Task: estimate the PBEsol+D3 result for LaBi [No. 123] (on the lattice of LaSb).
Answer: electronic DOS in a window of about ±0.2 eV centered on the Fermi energy 0.466 states/eV per atom

Task: estimate the DFT-r2SCAN result for TiMnAs$_{2}$ [No. 164].
Answer: colour parameter L* 75, CIE 1976 a* coordinate -1, b* 5 and CIELAB chroma C* 5

Q: What does PET-OMat-S (machine-learned potential) give for LaCoPdP$_{2}$ [No. 129] (remark: without LO-TO splitting)?
A: The maximum zone-center phonon frequency (no LO-TO splitting) is 353 cm-1.

Task: estimate the HSE06 + SOC result for the junction between Al$_{0.5625}$Ga$_{0.4375}$As$_{0.375}$P$_{0.625}$ and In$_{0.25}$Ga$_{0.75}$As$_{0.375}$P$_{0.625}$, pseudomorphic on AlP(001).
Answer: conduction band step from Al$_{0.5625}$Ga$_{0.4375}$As$_{0.375}$P$_{0.625}$ to In$_{0.25}$Ga$_{0.75}$As$_{0.375}$P$_{0.625}$ 0.251 eV, valence band step from In$_{0.25}$Ga$_{0.75}$As$_{0.375}$P$_{0.625}$ to Al$_{0.5625}$Ga$_{0.4375}$As$_{0.375}$P$_{0.625}$ -0.455 eV, theoretical band gap E$_{g}$ of Al$_{0.5625}$Ga$_{0.4375}$As$_{0.375}$P$_{0.625}$ 1.95 eV and theoretical band gap E$_{g}$ of In$_{0.25}$Ga$_{0.75}$As$_{0.375}$P$_{0.625}$ 1.75 eV